r2SCAN meta-GGA gives a (30-31)-oriented surface of Hf3 Sn1 (P6_3/mmc) a work function of 4.05 eV.
r2SCAN meta-GGA predicts that a (11-20)-oriented surface of Ag1 Pt3 (R-3m) (4.1 Å film) has a work function of 4.99 eV.
r2SCAN meta-GGA predicts that a (013)-oriented surface of Ga4 Sr3 (Immm) (terminated by Sr over Ga) has a work function of 2.57 eV.
r2SCAN meta-GGA gives a (021)-oriented surface of Ce1 Fe2 H6 (Cmmm) a work function of 3.57 eV.
DFT (PBEsol) gives a (100)-oriented surface of Ba4 Nb25 O40 (P2/m) a work function of 3.07 eV.
r2SCAN meta-GGA predicts that a (100)-oriented surface of Ba4 Ni2 O7 (C2/m) has a work function of 2.51 eV.
DFT-LDA predicts that a (001)-oriented surface of Hf5 Nb1 Ru6 (Immm) (20.3 Å film) has a work function of 4.10 eV.
r2SCAN meta-GGA gives a (010)-oriented surface of B4 Mn1 V1 W2 (Pmm2) (terminated by W2B2 over VMnB2) a work function of 4.80 eV.
DFT (PBEsol) predicts that a (11-20)-oriented surface of In1 S1 Sc2 (R3m) (7.0 Å film) has a work function of 3.03 eV.
HSE06 hybrid DFT predicts that the (0001) surface of Sc3Zr (P63/mmc) (7.6 Å film) has a work function of 3.86 eV.
r2SCAN meta-GGA predicts that a (001)-oriented surface of As3 Ca2 Rh4 Sc1 (P-4m2) (terminated by a half layer of Rh over ScAs) has a work function of 3.56 eV.
r2SCAN meta-GGA gives a (112)-oriented surface of D022 TaGa3 a work function of 4.41 eV.
r2SCAN meta-GGA gives a (112)-oriented surface of Ga2 Nb1 Ta1 Zn4 (P4/mmm) a work function of 4.65 eV.
r2SCAN meta-GGA predicts that a (10-12)-oriented surface of C4 W9 (R32) has a work function of 4.28 eV.
r2SCAN meta-GGA predicts that the (101) surface of CaLaRh2N2 (P-4m2) (ending in La over RhN2) has a work function of 2.08 eV.
r2SCAN meta-GGA gives the (101) surface of YbSb2S4 (Pnma) (ending in S over Sb) a work function of 4.87 eV.